Calculated properties

triclinic MnNaS₃Ti (space group P1̄, No. 2) was studied in r2SCAN shifted to the HSE06 gap, where its 589 nm index of refraction with vibration direction approximately normal to (100) equals 2.43, its refractive index at 589 nm for light polarized at 9° to b equals 2.86 and its refractive index at 589 nm nearly normal to the ab plane equals 3.96. orthorhombic O₃PbRb₂ (space group Pnma, No. 62) was studied in r2SCAN shifted to the HSE06 gap, where its n (E ∥ a, λ = 589 nm) equals 2.02, its n_b(589 nm) equals 1.93 and its n (E ∥ c, λ = 589 nm) equals 1.96. Within r2SCAN shifted to the HSE06 gap+SOC, BaBiBS4 (space group P21/m) is found to have a refractive index at 589 nm nearly normal to the ab plane of 3.13, a n_b(589 nm) of 3.34 and a RI at 589 nm (vibration direction 3° from a) of 3.35. Within r2SCAN+U shifted to the HSE06 gap, trigonal CdF₆LiMo (space group P3̄1c, No. 163) is found to have a n(E ⊥ c) at 589 nm of 1.60 and a n (E ∥ c, λ = 589 nm) of 1.58. Within r2SCAN+rVV10 shifted to the HSE06 gap, monoclinic Ag₂BaSeSiTe₃ (space group Cm, No. 8) is found to have a RI at 589 nm (vibration direction 12° from a) of 2.94, a principal index of refraction at λ = 589 nm with vibration direction 51° from c of 3.29 and a n_b(589 nm) of 3.34. BaCoCm2O5 (space group Immm) was studied in r2SCAN+U shifted to the HSE06 gap, where its n (E ∥ a, λ = 589 nm) equals 2.25, its n_b(589 nm) equals 2.20 and its n (E ∥ c, λ = 589 nm) equals 2.22. monoclinic AgInSeTe (space group Cc, No. 9) was studied in r2SCAN+rVV10 shifted to the HSE06 gap, where its principal index of refraction at λ = 589 nm with vibration direction 53° from c equals 3.22, its RI at 589 nm (vibration direction 18° from a) equals 3.27 and its n_b(589 nm) equals 3.27. Within r2SCAN+rVV10 shifted to the HSE06 gap, triclinic C₂₆H₃₈Ge₂N₄ (space group P1̄, No. 2) is found to have a principal index of refraction at λ = 589 nm with vibration direction 50° from c of 1.64, a principal index of refraction at λ = 589 nm with vibration direction 43° from c of 1.87 and a RI at 589 nm (vibration direction 37° from a) of 2.09. Rb2UF6 (space group Immm) was studied in r2SCAN+U shifted to the HSE06 gap, where its n (E ∥ a, λ = 589 nm) equals 1.49, its n_b(589 nm) equals 1.49 and its n (E ∥ c, λ = 589 nm) equals 1.51. In the lab, Rb2UF6 (phase not stated) shows a refractive index of 1.477 (middle principal value) and a refractive index of 1.487 (greatest principal value). Within r2SCAN+rVV10 shifted to the HSE06 gap, trigonal C₆H₁₆ClN (space group P31c, No. 159) is found to have a n(E ⊥ c) at 589 nm of 1.59 and a n (E ∥ c, λ = 589 nm) of 1.60. monoclinic Na₂NpSc₂Se₆ (space group C2/m, No. 12) was studied in r2SCAN+rVV10 shifted to the HSE06 gap, where its index of refraction at 589 nm for light polarized perpendicular to the ab-plane equals 2.43, its n_b(589 nm) equals 2.82 and its n (E ∥ a, λ = 589 nm) equals 2.83. Within r2SCAN shifted to the HSE06 gap, orthorhombic Mg₂PbRb₄Sn (space group Amm2, No. 38) is found to have a n (E ∥ a, λ = 589 nm) of 3.64, a n_b(589 nm) of 1.89 and a n (E ∥ c, λ = 589 nm) of 3.22. orthorhombic B₂O₆RbSb (space group Pmn2₁, No. 31) was studied in r2SCAN shifted to the HSE06 gap, where its n (E ∥ a, λ = 589 nm) equals 1.67, its n_b(589 nm) equals 1.63 and its n (E ∥ c, λ = 589 nm) equals 1.67. orthorhombic Mg₂O₄Pt (space group Imma, No. 74) was studied in r2SCAN shifted to the HSE06 gap, where its n (E ∥ a, λ = 589 nm) equals 2.03, its n_b(589 nm) equals 2.19 and its n (E ∥ c, λ = 589 nm) equals 2.15. trigonal Cl₆LiMoNa (space group P3̄1c, No. 163) was studied in r2SCAN+U shifted to the HSE06 gap, where its n(E ⊥ c) at 589 nm equals 1.99 and its n (E ∥ c, λ = 589 nm) equals 2.19. triclinic C₁₂H₁₅N₃O (space group P1̄, No. 2) was studied in r2SCAN+rVV10 shifted to the HSE06 gap, where its principal index of refraction at λ = 589 nm with vibration direction 39° from c equals 1.70, its refractive index at 589 nm for light polarized at 33° to b equals 1.78 and its RI at 589 nm (vibration direction 36° from a) equals 1.80.